Calculated properties

orthorhombic ScCu2Zn10 in Fmmm, #69
functional: r2SCAN
bulk modulus K: 105 GPa

monoclinic Li5TlO4 in P2/m, #10
functional: PBEsol
bulk modulus K: 90 GPa

cubic Sr2NiTiO6 in Fm-3m, #225
functional: r2SCAN+U
bulk modulus K: 185 GPa

Ca3Fe2O6 in I4/mmm
functional: r2SCAN+U
bulk modulus K: 133 GPa

tetragonal FeRu4Al3 in P4/mmm, #123
functional: r2SCAN
bulk modulus K: 226 GPa

Mg2HgZnSe4 in I-42m
functional: r2SCAN
bulk modulus K: 53 GPa

FeNiP6 in C2/m
functional: r2SCAN
bulk modulus K: 150 GPa

triclinic BeZr6Cl12 in P-1, #2
functional: r2SCAN
bulk modulus K: 21 GPa

hexagonal PrZn5 in P6/mmm, #191
functional: r2SCAN
bulk modulus K: 86 GPa

monoclinic Sr2Sn2N in P2_1/m, #11
functional: r2SCAN+rVV10
bulk modulus K: 45 GPa

orthorhombic MgIrRuCoC in Pmmm, #47
functional: LDA
bulk modulus K: 254 GPa

monoclinic Sc2TaC2 in C2/c, #15
functional: PBEsol
bulk modulus K: 150 GPa

monoclinic Sc3Ta2C4 in C2/m, #12
functional: r2SCAN
bulk modulus K: 164 GPa

cubic ScNbRu2 in Fm-3m, #225
functional: r2SCAN
bulk modulus K: 208 GPa

triclinic silver lead diphosphate in P-1, #2
functional: r2SCAN
bulk modulus K: 36 GPa

orthorhombic BiIn2O3F3 in Pbcm, #57
functional: r2SCAN+rVV10
bulk modulus K: 110 GPa